Computed values

With r²SCAN, we obtain for Nd$_{2}$Ni$_{4}$GeP$_{3}$ in P4mm a unit-cell volume (Z = 1) of 152.1 Å³ and a volume per atom of 15.21 Å³.

Calculations on PaTeClO6 in Imma with r²SCAN yield a volume of the unit cell (Z = 4) of 654.1 Å³ and a volume per atom of 18.17 Å³.

With PET-MAD-S 1.6 (machine-learned potential), we obtain for orthorhombic Bi$_{2}$Ti in Fddd, No. 70 a cell volume of 1187 Å³ and a number of atoms in the cell of 48.

Calculations on cubic ordered AgBr$_{0.75}$I$_{0.25}$ in Pm-3m, No. 221 with r2SCAN+SOC yield a unit cell volume of 203.0 Å³, a number of atoms in the cell of 8 and a volume per atom of 25.38 Å³.

Calculations on Mg2PbGeBi4 in I-4 with SCAN+rVV10 yield a unit-cell volume of 572.7 Å³, a number of formula units Z of 2 and a volume per atom of 35.80 Å³.

Calculations on rhombohedral AsBaSr in R-3m, No. 166 with vdW-DF-cx yield a unit cell volume (hexagonal axes, Z = 6) of 832.9 Å³.

With r²SCAN, we obtain for Ni7AlSi2 in I4/mmm a cell volume (20 atoms) of 233.0 Å³.

With HSE, we obtain for orthorhombic Ag$_{2}$GeSSe$_{2}$ in Imm2, No. 44 a unit cell volume of 294.8 Å³ and a number of atoms in the cell of 12.

Calculations on tetragonal Cd$_{2}$Hg in I4/mmm, No. 139 with GGA-PBEsol yield a cell volume of 131.1 Å³ and a number of atoms in the cell of 6.

Calculations on orthorhombic Ga$_{5}$Ru$_{6}$Ta in Cmmm, No. 65 with r²SCAN yield a volume of the conventional unit cell of 331.7 Å³ and a number of atoms in the cell of 24.

With r²SCAN, we obtain for monoclinic K$_{2}$Na$_{2}$O$_{4}$Sn in C2/m, No. 12 a cell volume (Z = 2) of 286.0 Å³.

With r²SCAN, we obtain for TaNb3S6 in P6322 a cell volume of 366.8 Å³, a number of atoms in the cell of 20 and a volume per atom of 18.34 Å³.